Calculated properties

| crystal | space group | system | theory | result | experiment |
|---|---|---|---|---|---|
| Al$_2$O$_7$SiSr$_2$ | #4 | - | DFT (r2SCAN) | one-dimensional rms displacement of Sr atoms at 298 K 0.082 Å; one-dimensional rms displacement of Al atoms at 298 K 0.068 Å; one-dimensional rms displacement of Si atoms at 298 K 0.066 Å; one-dimensional rms displacement of O atoms at 298 K 0.086 Å | - |
| K4NaNp3O8 | R-3m | 237Np Mössbauer spectrum | DFT (r2SCAN) | Np isomer shift relative to NpAl$_2$ 3 mm/s | - |
| AgAlGeSe$_4$ | #82 | - | r2SCAN+rVV10 and r2SCAN | frequency ω of the strongest infrared-active mode 365 1/cm; intensity of the strongest IR band 573 km/mol; total infrared intensity 1528 km/mol; highest infrared-active longitudinal optical mode frequency 383 1/cm | - |
| Ti2Cu2In | P4/mbm | - | DFT (r2SCAN) | avg. Bader vol. (Ti) 11.3 Å3; avg. Bader vol. (Cu) 16.9 Å3; avg. Bader vol. (In) 21.7 Å3 | - |
| hcp Ru | - | at 600 K | DFT (r2SCAN) | median mean free path of heat-carrying phonons 27 nm; median group velocity of heat-carrying phonons 2.6 km/s; thermal-conductivity-weighted median phonon lifetime 9.2 ps | - |
| AuBe$_5$Cu$_9$S$_{20}$Si$_5$ | #82 | - | hybrid DFT (HSE06) | computed electronic band gap 3.07 eV | - |
| In2TiTa2S6 | C2/m | - | DFT (r2SCAN) | Ta–S nearest-neighbor distance 2.43 Å; Ti–S nearest-neighbor distance 2.44 Å; In–S nearest-neighbor distance 2.85 Å | - |
| CNb$_2$ | #164 | +2.25% biaxial strain in the (10-10) plane, other dimensions held | TM | computed electronic band gap 0.00 eV | unstrained NbC0.5 (alloy, orthorhombic): band gap = 0 eV (a metal, no gap) |
| Bi3CuO6 | P2/m | - | DFT (r2SCAN) | G 36.6 GPa; modulus of elasticity 97.0 GPa; Poisson's ratio 0.33; theoretical density 8.94 g cm⁻³; bulk modulus of elasticity 87.2 GPa; universal anisotropy index A^U 1.8 | - |
| CaH$_2$K$_2$Mg$_5$O$_{24}$Si$_8$ | #5 | - | DFT (r2SCAN) | Ca-site V$_{zz}$ 3.42 ×10²¹ V/m²; EFG asymmetry parameter η at the Ca site 0.92; magnitude of e²qQ/h at the Ca site 3.38 MHz; highest Ca NQR frequency 0.658 MHz; H-site V$_{zz}$ 4.84 ×10²¹ V/m²; EFG asymmetry parameter η at the H site 0.01 | - |
| cubic N$_2$O$_4$ | #204 | - | r2SCAN+rVV10 | bulk modulus B$_0$ 14 GPa | N2O4 (ionic nitrosonium nitrate): bulk modulus = 45 GPa (zero-pressure value from equation of state) |
| GeLaY | #8 | - | DFT (r2SCAN) | magnetic moment per atom 0.00 μB per atom | - |
| double perovskite Ba$_2$MgO$_6$W | #225 | on the r2SCAN structure | G0W0@r2SCAN | computed electronic band gap 4.78 eV | - |
| Ni$_2$Sb$_2$ScY | #6 | - | DFT (r2SCAN) | energy separation between the two highest valence bands 0.00 eV | - |
| SbNS | P21/c | - | r2SCAN+rVV10 | 3p orbital population per S atom (occupied states) 4.5; S 3p-band center vs. VBM (occupied states) -2.67 eV | - |
| I$_6$In$_2$RbTi | #1 | - | r2SCAN+U+rVV10 | cell volume per atom 42.2 Å³ per atom | - |
| Cd4HgS5 | R-3m | on the lattice of Pb4HgS5 | DFT (r2SCAN) | ⟨d$_{NN}$⟩ 2.931 Å; Cd-site bond length averaged over the 6 nearest neighbours 2.930 Å | - |
| La6TcO12 | R-3 | - | DFT (r2SCAN) | cell volume per atom 16.0 Å³ per atom | - |
| AsSeZr | #129 | - | DFT (r2SCAN) | formation energy -1.19 eV per atom | - |
| GaNb$_2$Rh$_2$Sb | #122 | - | DFT (r2SCAN) | magnitude of e²qQ/h at the Sb site 22.6 MHz; highest Sb NQR frequency 6.78 MHz | - |
| Ba$_2$S$_6$TiZr | #225 | - | BLYP | lowest ω$_{opt}$(Γ) (< 0 if imaginary) -135.7 1/cm | - |
| Hg$_2$O$_3$Zn(0 0 1) | #36 | outermost layer half a layer of O, subsurface 2 O | DFT (r2SCAN) | E$_{vac}$ − E$_F$ 5.60 eV | - |
| Ti5Ni3 | P4/mmm | -2.4% biaxial strain in the (001) plane | DFT (r2SCAN) | cell volume per atom 14.1 Å³ per atom | - |
| EuFO | #129 | - | DFT (r2SCAN) | formation energy -3.62 eV per atom | - |
| La$_2$O$_3$(110) (Ia-3)/BaTiO$_3$(010) (Amm2) interface | - | - | r2SCAN+rVV10 | work per unit area to separate the interface into two free surfaces 1.92 J/m²; shortest nearest-neighbour distance across the interface 1.90 Å; interface dipole potential step ΔV -1.64 eV | - |
| Th3MnSi5 | P-62c | - | DFT (r2SCAN) | G 49 GPa; modulus of elasticity 129 GPa | - |
| CCo$_3$Sc | #221 | - | DFT (r2SCAN) | abs. cross section per particle volume (small sphere in water, 400–700 nm) 11 μm²/μm³; abs. cross section per particle volume (small sphere in water, 700–1350 nm) 5.2 μm²/μm³ | - |
| Mn$_3$Rh$_2$Se$_8$ | #12 | - | DFT (r2SCAN) | Pugh's ductility index (B/G) 1.81; longitudinal wave speed c$_L$ 3.62 km/s; sound velocity v$_T$ (shear mode) 2.04 km/s; average acoustic velocity 2.27 km/s; T$_D$ 242 K; glass limit of κ$_{lat}$ 0.55 W/m-K | - |
| Bi$_2$Ga$_4$O$_9$ | #55 | - | r2SCANh | shear modulus of a randomly oriented polycrystal 59.7 GPa; Young's modulus (isotropic average) 151 GPa; ν$_{iso}$ 0.266; elastic tensor component C$_{11}$ 151 GPa; elastic tensor component C$_{12}$ 79.7 GPa; elastic tensor component C$_{13}$ 62.4 GPa | - |
| S$_8$Sc$_3$Y$_5$ | #166 | - | DFT (r2SCAN) | color coordinate L* 88; CIELAB a* -3; b* coordinate in CIELAB colour space 36; CIELAB chroma 36 | - |
| Ba$_2$O$_6$PbPt$_2$Sr | #8 | - | hybrid DFT (HSE06) | lowest ω$_{opt}$(Γ) (< 0 if imaginary) 23.39 1/cm | - |
| Al$_3$GaN$_4$ | #215 | - | DFT (r2SCAN) | convex hull distance ΔE$_{hull}$ 20 meV per atom; cohesive energy 5.46 eV per atom; theoretical density 4.03 g cm⁻³ | - |